Calculated properties

Crystal	Space group	Case	Functional	Result	expt.
SrMo2O4(PO4)2	P21/c	element: Sr	r²SCAN, harmonic	ratio of the frequencies just above and just below the lowest phonon gap in r2SCAN (1 for a gapless spectrum) 1.09; zero-point energy (r2SCAN) 86.7 meV atom⁻¹; harmonic vibrational entropy at 298 K from r2SCAN 301 J/(mol K); centroid of the Sr-projected phonon DOS calculated with r2SCAN 99 cm^-1; Sr-sublattice mean force constant at the r2SCAN level 67 N/m; RMS displacement of Sr along one axis at 0 K (r2SCAN) 0.0489 angstrom	-
Ti5Rh	Cmcm	-	r²SCAN, harmonic	ratio of the frequencies just above and just below the lowest phonon gap in r2SCAN (1 for a gapless spectrum) 1; zero-point energy (r2SCAN) 33.3 meV atom⁻¹; harmonic vibrational entropy at 298 K from r2SCAN 187.8 J/(mol K)	-
Bi4TiBa4	P4_2/nmc	-	r²SCAN+rVV10, harmonic	ratio of the frequencies just above and just below the lowest phonon gap in r2SCAN (1 for a gapless spectrum) 2; zero-point energy (r2SCAN) 16.1 meV atom⁻¹; harmonic vibrational entropy at 298 K from r2SCAN 460.8 J/(mol K)	-
Hf3Si2	P4/mbm	-	r²SCAN, harmonic	ratio of the frequencies just above and just below the lowest phonon gap in r2SCAN (1 for a gapless spectrum) 1.91; zero-point energy (r2SCAN) 38.3 meV atom⁻¹; harmonic vibrational entropy at 298 K from r2SCAN 149.5 J/(mol K)	-
STGS (Sr3Ga3TaSi2O14)	P321	-	r²SCAN, harmonic	ratio of the frequencies just above and just below the lowest phonon gap in r2SCAN (1 for a gapless spectrum) 1.02; zero-point energy (r2SCAN) 73.6 meV atom⁻¹; harmonic vibrational entropy at 298 K from r2SCAN 458 J/(mol K)	-
calcium carbide (CaC2)	P2	-	r²SCAN, harmonic	ratio of the frequencies just above and just below the lowest phonon gap in r2SCAN (1 for a gapless spectrum) 1.26; zero-point energy (r2SCAN) 92.0 meV atom⁻¹; harmonic vibrational entropy at 298 K from r2SCAN 57.0 J/(mol K)	CaC2 (α): standard entropy = 70.3 J/(mol K) (298 K)
rock-salt scandium monoselenide (ScSe)	Fm-3m	-	r²SCAN+rVV10, harmonic	ratio of the frequencies just above and just below the lowest phonon gap in r2SCAN (1 for a gapless spectrum) 1; zero-point energy (r2SCAN) 29.4 meV atom⁻¹; harmonic vibrational entropy at 298 K from r2SCAN 69.4 J/(mol K)	-
Fe3GaGe2	P6/mmm	-	r²SCAN, harmonic	ratio of the frequencies just above and just below the lowest phonon gap in r2SCAN (1 for a gapless spectrum) 1; zero-point energy (r2SCAN) 37.4 meV atom⁻¹; harmonic vibrational entropy at 298 K from r2SCAN 172.2 J/(mol K)	-
B3 magnesium oxide (MgO)	-	-	r²SCAN, harmonic	ratio of the frequencies just above and just below the lowest phonon gap in r2SCAN (1 for a gapless spectrum) 1.02; zero-point energy (r2SCAN) 75.7 meV atom⁻¹; harmonic vibrational entropy at 298 K from r2SCAN 29.0 J/(mol K)	MgO (periclase): standard entropy = 6.44 cal/(mol K) (single crystal, 298.15 K, macrocrystal)
AlBe3CuO5	R3m	-	r²SCAN, harmonic	ratio of the frequencies just above and just below the lowest phonon gap in r2SCAN (1 for a gapless spectrum) 1; zero-point energy (r2SCAN) 100.6 meV atom⁻¹; harmonic vibrational entropy at 298 K from r2SCAN 103 J/(mol K)	-
Ga2TeSe2	Cc	-	r²SCAN, harmonic	ratio of the frequencies just above and just below the lowest phonon gap in r2SCAN (1 for a gapless spectrum) 1.1; zero-point energy (r2SCAN) 27.1 meV atom⁻¹; harmonic vibrational entropy at 298 K from r2SCAN 191.5 J/(mol K); harmonic vibrational heat capacity per unit volume at 298 K calculated with r2SCAN 1.45 MJ/(m³·K)	-
Hf3GeC2	P6_3/mmc	-	r²SCAN, harmonic	ratio of the frequencies just above and just below the lowest phonon gap in r2SCAN (1 for a gapless spectrum) 1.08; zero-point energy (r2SCAN) 54.5 meV atom⁻¹; harmonic vibrational entropy at 298 K from r2SCAN 151.2 J/(mol K)	-
VMo2C2	R-3m	-	r²SCAN, harmonic	ratio of the frequencies just above and just below the lowest phonon gap in r2SCAN (1 for a gapless spectrum) 1.84; zero-point energy (r2SCAN) 67.0 meV atom⁻¹; harmonic vibrational entropy at 298 K from r2SCAN 97.0 J/(mol K)	-
Nb2TiC2	R-3m	-	r²SCAN, harmonic	ratio of the frequencies just above and just below the lowest phonon gap in r2SCAN (1 for a gapless spectrum) 1.45; zero-point energy (r2SCAN) 71.0 meV atom⁻¹; harmonic vibrational entropy at 298 K from r2SCAN 85.0 J/(mol K)	-
HgMgO2	R-3m	-	r²SCAN, harmonic	ratio of the frequencies just above and just below the lowest phonon gap in r2SCAN (1 for a gapless spectrum) 1.27; zero-point energy (r2SCAN) 59.6 meV atom⁻¹; harmonic vibrational entropy at 298 K from r2SCAN 92.0 J/(mol K)	-
Zr2As3Se	P4mm	-	r²SCAN, harmonic	ratio of the frequencies just above and just below the lowest phonon gap in r2SCAN (1 for a gapless spectrum) 1; zero-point energy (r2SCAN) 30.3 meV atom⁻¹; harmonic vibrational entropy at 298 K from r2SCAN 195.6 J/(mol K)	-
Ga5Ag5Sr2	Pmmm	-	r²SCAN, harmonic	ratio of the frequencies just above and just below the lowest phonon gap in r2SCAN (1 for a gapless spectrum) 1; zero-point energy (r2SCAN) 19.4 meV atom⁻¹; harmonic vibrational entropy at 298 K from r2SCAN 535 J/(mol K)	-
Al3VZr2	R-3m	-	r²SCAN, harmonic	ratio of the frequencies just above and just below the lowest phonon gap in r2SCAN (1 for a gapless spectrum) 1; zero-point energy (r2SCAN) 42.3 meV atom⁻¹; harmonic vibrational entropy at 298 K from r2SCAN 155.4 J/(mol K)	-
Zn2Be3Si5N10	I-4	-	r²SCAN, harmonic	ratio of the frequencies just above and just below the lowest phonon gap in r2SCAN (1 for a gapless spectrum) 1.1; zero-point energy (r2SCAN) 106.5 meV atom⁻¹; harmonic vibrational entropy at 298 K from r2SCAN 190 J/(mol K)	-
Pd3Te4	C2/m	-	r²SCAN, harmonic	ratio of the frequencies just above and just below the lowest phonon gap in r2SCAN (1 for a gapless spectrum) 1; zero-point energy (r2SCAN) 19.8 meV atom⁻¹; harmonic vibrational entropy at 298 K from r2SCAN 307.3 J/(mol K)	-
Ta3AlC2	P63/mmc	-	r²SCAN, harmonic	ratio of the frequencies just above and just below the lowest phonon gap in r2SCAN (1 for a gapless spectrum) 1.21; zero-point energy (r2SCAN) 63.0 meV atom⁻¹; harmonic vibrational entropy at 298 K from r2SCAN 132.0 J/(mol K)	-
anti-CdI2-type Ti2O	P-3m1	-	r²SCAN, harmonic	ratio of the frequencies just above and just below the lowest phonon gap in r2SCAN (1 for a gapless spectrum) 1.08; zero-point energy (r2SCAN) 57.9 meV atom⁻¹; harmonic vibrational entropy at 298 K from r2SCAN 56.4 J/(mol K)	-
CBTS (BaCu2SnS4)	P3_121	-	r²SCAN, harmonic	ratio of the frequencies just above and just below the lowest phonon gap in r2SCAN (1 for a gapless spectrum) 1.09; zero-point energy (r2SCAN) 32.3 meV atom⁻¹; harmonic vibrational entropy at 298 K from r2SCAN 278.4 J/(mol K)	-
Ti4MoC4N	P63/mmc	-	r²SCAN, harmonic	ratio of the frequencies just above and just below the lowest phonon gap in r2SCAN (1 for a gapless spectrum) 1.1; zero-point energy (r2SCAN) 80.8 meV atom⁻¹; harmonic vibrational entropy at 298 K from r2SCAN 136 J/(mol K)	-